{"compound": "cubic MgYCu4", "space_group": "F-43m", "method": "r²SCAN", "unit cell volume (Z = 4) [Å³]": 368.4}